DFT results

Calculations on tetragonal BaPr2CuO5 (P4/mbm, #127) with r2SCAN+U yield an electrons per atom (filled shells, Ba 5p) of 5.9, a band centre from the valence band top (filled shells, Ba 5p) of -11.69 eV, an electrons per atom (filled shells, Pr 5d) of 1.3, a band centre from the valence band top (filled shells, Pr 5d) of -2.77 eV, an electrons per atom (filled shells, Cu 3d) of 9.2 and a band centre from the valence band top (filled shells, Cu 3d) of -4.05 eV.

With DFT-HSE06, we obtain for the Cr_{In} defect in a-In–Ga–Zn–O (14.3 at.% In, 14.3 at.% Ga, 14.3 at.% Zn and 57.1 at.% O) (site-averaged) (remark: this method failed its lab check; a learned potential made the glass) an effective correlation energy U (charge +1) of 1.18 eV and an effective correlation energy U (charge 0) of 1.63 eV.

With DFT-r2SCAN, we obtain for tetragonal Ti5MnIr4 (P4/mmm, #123) a magnetic moment of 0.0 μB/atom.

With DFT-r2SCAN, we obtain for orthorhombic cadmium diphosphide (CdP2) (Pna2_1, #33) a band gap's slope at 300 K (by thermal expansion) of -0.01 meV/K, a band gap's zero point shift (by thermal expansion) of -1 meV and a band gap's shift at 300 K (by thermal expansion) of -2 meV.